Computed values

crystal  symmetry  functional  remark  net magnetic moment [μB/formula unit]
NbMoHfTiO8  P2  LAK  another spin order may be lower  3.0
ScBC3  #55  DFT (PBE)  -  0.00